Crystal  Space group  Case  Theory  Remark  Result  experimental value
UV2O6  P42/mnm  -  HSE06  -  calculated band gap 1.81 eV  -
NdPt2Si2  P4/nmm  -  r²SCAN  -  plasma frequency ωp 4.81 eV; root mean square (RMS) electron velocity on the Fermi surface 5.74 ×10⁵ m/s; electrical resistivity times electron MFP 13.0 ×10⁻¹⁶ Ω m²; lowest plasma frequency ωp 3.13 eV; largest intraband plasma frequency 5.46 eV; ρ × λ (best axis) 10.3 ×10⁻¹⁶ Ω m²  -
AgAlTe4Zn2  I-42m, No. 121  substitutional N impurity at the Te site  DD-RSH-CAM  -  E(0/-) - E_VBM 0.05 eV; E_CBM - E(0/-) 2.45 eV  -
ferroelectric LiNbO3  R3c, No. 161  -  LDA  -  bulk modulus B0 127 GPa  bulk modulus = 115.4 GPa (single crystal, 298 K, constant E, Reuss value from measured single-crystal elastic constants)
K3InP2  Ibam  -  r2SCAN+rVV10  -  stiffness matrix element C11 27.1 GPa; stiffness matrix element C12 15.3 GPa; stiffness matrix element C13 9.7 GPa; stiffness matrix element C22 39.0 GPa; stiffness matrix element C23 19.0 GPa; stiffness matrix element C33 41.8 GPa  -
I4Nb  Cmc2_1, No. 36  vacancy on the I sublattice, Wyckoff position 8b at (0.24, 0.24, 0.84)  r2SCAN+rVV10 with HSE06 band edges  -  number of unpaired spins in charge state +1 0.00; number of unpaired spins in charge state 0 1  -
C8H16O5Sn  C2/c, No. 15  -  r2SCAN+rVV10  -  energy above the ground-state hull 119 meV per atom; cohesion energy 4.40 eV per atom; density ρ 1.93 g/cc; heat of formation with spin-orbit effects included -0.503 eV per atom  -
C6H6AlIO2  P-1, No. 2  -  HSE06+D3  -  calculated band gap 4.06 eV  -
CrSiTe4  C2/m, No. 12  -  r2SCAN+rVV10  -  net magnetic moment μ 0.00 μB/atom  -
B2InNb4S  P-6m2, No. 187  -  r²SCAN  -  nearest-neighbour Nb–B distance 2.23 angstrom; nearest-neighbour Nb–S distance 2.56 angstrom; nearest-neighbour Nb–In distance 3.05 angstrom  -
stannite-type Cu2HgSe4Sn  -  valence-band holes  r2SCAN+SOC  The undoped crystal's own electrons and holes change the coefficient by 10 μV/K or more up to 10¹⁹ per cm³ at 300 K, up to 10²⁰ at 600 K and up to 10²⁰ at 900 K, and the second set's often at heavier doping and lower temperature too. Those values, of which some even have their sign reversed, hang on the gap, and on giving electrons and holes the same relaxation time. r2SCAN can close a real gap  Seebeck coefficient at 300 K and a carrier concentration of 1e+18 cm⁻³ -50 μV/K; Seebeck coefficient at 300 K and a carrier concentration of 1e+19 cm⁻³ 69 μV/K; Seebeck coefficient at 300 K and a carrier concentration of 1e+20 cm⁻³ 157 μV/K; Seebeck coefficient at 300 K and a carrier concentration of 1e+21 cm⁻³ 60 μV/K  -
AsBa2ClS3  Pnma, No. 62  -  r2SCAN+rVV10  -  nearest-neighbour As–S distance 2.24 angstrom; nearest-neighbour Ba–S distance 3.12 angstrom; nearest-neighbour Ba–Cl distance 3.16 angstrom  -
Tl2Zn(SeO4)2·6H2O  P21/c  -  r²SCAN  -  stiffness matrix element C44 8.3 GPa; stiffness matrix element C55 12.3 GPa; stiffness matrix element C66 5.3 GPa; stiffness matrix element C15 -6.7 GPa; stiffness matrix element C25 -0.2 GPa; stiffness matrix element C35 -1.7 GPa  -
Ag3GaSe3  P2_1/c, No. 14  -  r²SCAN  -  mean atoms-in-molecules (AIM) charge on Ag 0.35 e; mean atoms-in-molecules (AIM) charge on Ga 1.04 e; mean atoms-in-molecules (AIM) charge on Se -0.69 e  -
O6Ra2TaTl  Fm-3m, No. 225  -  r²SCAN  -  lowest ω_opt(Γ) (< 0 if imaginary) 86.49 cm⁻¹; average high-frequency dielectric constant 5.014; long-wavelength refractive index n∞ averaged over polarisation directions 2.239; optical anisotropy Δn (ne − no) 0.000  -
AgAlCu  P-3m1, No. 164  -  HSE12  -  calculated band gap 0.00 eV  -
ZB AsGa  -  As-on-Ga antisite defect next to a substitutional O impurity at the As site  r²SCAN  at or just beyond a band edge in HSE06  E(-/3-) - E_VBM 1.11 eV  -
hexagonal BaAgSb (11-20) with a tantalum nitride (11-20) (P-62m) overlayer  -  -  r2SCAN+rVV10 with HSE06 band edges  this method failed a lab check: a barrier's change between two metals on one substrate  Schottky barrier height for electrons 0.52 eV  -
AgAlScSn  Pmmm, No. 47  -  PBEsol  -  density of states within about 0.2 eV of the Fermi energy 0.332 states/eV per atom; average band velocity magnitude at EF 7.315 10⁵ m/s; G_VRH 46.27 GPa; VRH Young's modulus 118.3 GPa; Poisson's ratio (Hill) 0.278; longitudinal acoustic velocity (polycrystalline average) 4.795 km s⁻¹  -
orthorhombic iron diselenide (101) deposited on tetragonal copper aluminum diselenide (101)  -  -  r2SCAN+rVV10  -  work of separation per unit area 0.37 J/m2; shortest interatomic distance across the interface 2.32 angstrom; interface dipole potential -0.16 eV  -
NbSn2Ta5  P-4m2, No. 115  -  r²SCAN  -  calculated band gap with SOC 0.00 eV  -
CoGe3Mn3Mo  P6_322, No. 182  -  MACE-MPA-0 (machine-learned potential)  -  elastic stiffness coefficient c44 44.84 GPa; Poisson's ratio (Hill) 0.304; longitudinal acoustic velocity (polycrystalline average) 4.988 km s⁻¹; transverse wave speed cT in a polycrystalline solid 2.646 km s⁻¹; Debye temperature (elastic) 362.4 K  -
CEu2I3LiN2  Fd-3m, No. 227  -  r²SCAN  -  volume magnetization μ0M 0.74 T  -
monoclinic Ni3Sn4 (20-1) deposited on rhombohedral copper indium oxide (01-12)  -  -  r2SCAN+rVV10  this method failed a lab check: work of separation  work of separation per unit area 1.12 J/m2  -
AuPd12Sn3  P4/mmm, No. 123  under uniaxial strain of -1% in the [001] direction  SOGGA  -  density of states within about 0.4 eV of the Fermi energy 0.718 states/eV per atom; strain-induced change in total energy 0.496 meV per atom; tension-positive uniaxial stress -0.943 GPa  -
Cs5NiO4  Pbca  -  r2SCAN+U  -  calculated band gap 1.23 eV  -
ferroelectric orthorhombic HfO2  -  substitutional La impurity at the Hf site next to a vacancy on the O sublattice  PBE0  -  pairing energy (La_Hf^× + V_O^•• → (La_Hf-V_O)^••, positive means attraction) 0.97 eV; pairing energy (La_Hf′ + V_O^•• → (La_Hf-V_O)^•, positive means attraction) 1.32 eV; pairing energy (La_Hf′ + V_O^• → (La_Hf-V_O)^×, positive means attraction) 1.10 eV; pairing energy (La_Hf′ + V_O^× → (La_Hf-V_O)′, positive means attraction) 0.36 eV; pairing energy (La_Hf′ + V_O′′ → (La_Hf-V_O)′′′, positive means attraction) 0.43 eV  -
Ga2SnTe  I-42d, No. 122  at a temperature of 600 K  r2SCAN+rVV10  -  frequency ω at which the normalized cumulative κL of 100 nm grains reaches 50% 49 cm⁻¹; frequency ω at which the normalized cumulative κL of 100 nm grains reaches 90% 91 cm⁻¹  -
BaCoCuO5Y  P4mm, No. 99  at a temperature of 300 K  r2SCAN+U  -  median mean free path of heat-carrying phonons 16 nm; thermal-conductivity-weighted median phonon group velocity 2.8 km s⁻¹; median heat-carrier lifetime 6.1 ps  -
Cs3CoO2  Pnma  -  r2SCAN+rVV10  -  cell volume per atom 27.3 Å^3/atom  -
ScNi6As4  P-6m2  -  r²SCAN  -  DOS at EF 0.46 per eV per atom  -
CrO3V  P1, No. 1  -  r2SCAN+U  -  calculated direct gap Eg^dir 1.15 eV  -